{"formula": "Ni₂GaGe₃", "sg": "C222₁", "xc": "r2SCAN", "electron occupation of the 3d subshell per nickel atom": 8.9, "DOS-weighted average of E − E_F over occupied Ni 3d states [eV]": -2.65, "electron occupation of the 4s subshell per gallium atom": 1.2, "DOS-weighted average of E − E_F over occupied Ga 4s states [eV]": -7.05, "electron occupation of the 4p subshell per gallium atom": 2.1, "DOS-weighted average of E − E_F over occupied Ga 4p states [eV]": -4.79}
{"formula": "CsRbCuF₄", "sg": "Cmcm", "xc": "r2SCAN+U", "electron occupation of the 5p subshell per cesium atom": 5.9, "occupied Cs 5p band center relative to the valence band maximum [eV]": -6.41, "electron occupation of the 4p subshell per rubidium atom": 6.0, "occupied Rb 4p band center relative to the valence band maximum [eV]": -9.10, "electron occupation of the 3d subshell per copper atom": 9.1, "occupied Cu 3d band center relative to the valence band maximum [eV]": -3.36}
{"formula": "Mg₂NiPdGa₄", "sg": "Amm2", "xc": "r2SCAN", "electron occupation of the 4p subshell per gallium atom": 2.5, "DOS-weighted average of E − E_F over occupied Ga 4p states [eV]": -3.50}
{"formula": "ordered AuIn₀.₇₅Ga₀.₂₅", "sg": "P2/c", "xc": "r2SCAN", "electron occupation of the 5d subshell per gold atom": 9.6, "DOS-weighted average of E − E_F over occupied Au 5d states [eV]": -4.88, "electron occupation of the 5s subshell per indium atom": 1.4, "DOS-weighted average of E − E_F over occupied In 5s states [eV]": -5.15, "electron occupation of the 5p subshell per indium atom": 1.9, "DOS-weighted average of E − E_F over occupied In 5p states [eV]": -3.88}